Crystal, Symmetry, Method, Result
Ga₂SrBaSi₂, P-3m1, DFT (r2SCAN), plasma energy 3.6 eV; root mean square Fermi speed 0.58 ×10⁶ m/s; coupling weighted logarithmic mean phonon energy 5.9 meV; coupling weighted root mean square phonon energy 10 meV; lambda times mean square phonon energy 160 meV²; phonon energy below which half of lambda lies 4.8 meV
L12 MgAg3, Pm-3m, DFT (r2SCAN), plasma energy 9.0 eV; root mean square Fermi speed 1.39 ×10⁶ m/s; states of both spins at Fermi level 0.28 per eV per atom; electron phonon coupling lambda 0.20; transport electron phonon coupling 0.21; phonon energy below which half of the transport coupling lies 11 meV